Computed values

At the HSE06 hybrid DFT level, Sr2Sn(OH)8 (space group No. 14) shows a unit cell volume of 377.7 Å³ and a number of formula units Z of 2. At the r2SCAN meta-GGA level, Fe2PtNi5 (space group No. 55) shows a unit cell volume of 184.9 Å³ and a number of formula units Z of 2. At the HSE06 hybrid DFT level, Nb3C2 (space group No. 127) shows a unit cell volume (Z = 2) of 119.1 Å³. According to DFT (PBEsol), alpha′-Ag3In (space group No. 221) has a unit cell volume of 70.95 Å³ and a number of atoms in the cell of 4. At the PET-OMAD-S (machine-learned potential) level, GaAlNP (space group No. 26) shows a unit cell volume (Z = 2) of 119.9 Å³. At the RPBE level, TiWAl2 (space group No. 139) shows a unit cell volume of 127.1 Å³ and a number of formula units Z of 2. According to r2SCAN meta-GGA, YbClF (space group No. 129) has a unit cell volume of 103.0 Å³, a number of formula units Z of 2 and a volume per atom of 17.16 Å³. According to DFT (PBEsol), KInTe2 (space group No. 140) has a unit cell volume (16 atoms) of 528.4 Å³.